DFT results

Hf$_3$Pt (Cmcm) | PET-OMat-S (machine-learned potential) | volume of the unit cell (16 atoms): 331.3 Å³
Au(O2)F (C2221) | r2SCAN+rVV10 | volume of the unit cell: 215.2 Å³ | number of formula units Z: 4
InGa$_3$O$_6$ (Cm) | GFN1-xTB (tight binding) | volume of the unit cell: 251.0 Å³ | number of formula units Z: 2
MgSnN$_2$ (magnesium tin nitride) (I4$_1$/amd) | r2SCAN meta-GGA | volume of the unit cell: 178.5 Å³ | number of atoms in the cell: 16 | volume per atom: 11.15 Å³
PrAuPb (P6$_3$/mmc) | DFT (PBE) | volume of the unit cell (Z = 2): 160.5 Å³
NaZn4Sb3 (P63/mmc) | r2SCAN meta-GGA | volume of the unit cell: 396.8 Å³ | number of atoms in the cell: 16 | volume per atom: 24.80 Å³
Zr$_3$Ge (Pm$\bar{3}$n) | PET-OMat-S (machine-learned potential) | volume of the unit cell (Z = 2): 165.4 Å³
AlCrSe$_3$ (Pnma) | DFT (PBE) | volume of the unit cell: 486.6 Å³ | number of formula units Z: 4 | volume per atom: 24.33 Å³
Sr$_{15}$CdIn$_{16}$O$_{40}$ (P1) | r2SCANh | volume of the unit cell (Z = 1): 1109 Å³
LiY$_2$TeBr$_5$ (P1) | rev-vdW-DF2 | volume of the unit cell: 234.9 Å³ | number of atoms in the cell: 9 | volume per atom: 26.10 Å³
BeHgPb2As4 (I-42m) | r2SCAN meta-GGA | volume of the unit cell: 423.7 Å³ | number of atoms in the cell: 16
PbNi$_2$Br$_6$ (P$\bar{3}$1m) | rVV10 | volume of the unit cell (Z = 1): 254.0 Å³ | volume per atom: 28.22 Å³
rocksalt mercuric telluride (Fm$\bar{3}$m) | optB88-vdW | volume of the unit cell: 231.8 Å³ | number of atoms in the cell: 8 | volume per atom: 28.98 Å³
Nb$_2$RhAl$_3$ (P6$_3$/mmc) | r2SCAN+SOC | volume of the unit cell (Z = 2): 184.9 Å³
Be$_{16}$GeSi$_{15}$As$_{32}$ (I$\bar{4}$) | r2SCANh | volume of the unit cell: 2418 Å³ | number of formula units Z: 2
CaZn$_2$N$_2$ (P$\bar{3}$m1) | r2SCAN meta-GGA | volume of the unit cell: 61.35 Å³ | number of formula units Z: 1
K2HgSnSSe3 (Cm) | r2SCAN meta-GGA | volume of the unit cell (Z = 2): 496.5 Å³
Hg$_3$HfCl$_6$ (R$\bar{3}$) | HSE06+D3 | volume of the unit cell (hexagonal axes): 834.9 Å³ | number of atoms in the cell: 30 | volume per atom: 27.83 Å³
YPaO$_4$ (P4/mmm) | r2SCAN meta-GGA | volume of the unit cell (Z = 1): 77.10 Å³
TaNbMo$_2$P$_4$ (Amm2) | DFT (PBE) | volume of the unit cell: 244.1 Å³ | number of formula units Z: 2
hcp palladium | DFT-LDA | volume of the unit cell: 28.56 Å³ | number of atoms in the cell: 2 | volume per atom: 14.28 Å³
InSb (indium(III) antimonide) (Pa$\bar{3}$) | r2SCAN meta-GGA | volume of the unit cell (Z = 8): 512.9 Å³
CsCl-type IrGa (Pm-3m) | vdW-DF-cx | volume of the unit cell (2 atoms): 28.26 Å³
MgCd2Te3 (P42/mnm) | r2SCAN+rVV10 | volume of the unit cell: 860.9 Å³ | number of formula units Z: 4